Computed values

1. V2Ni3 [Cmcm], (001) surface, 6.1 Å film: GGA-PBEsol surface energy per unit area 2.56 J/m²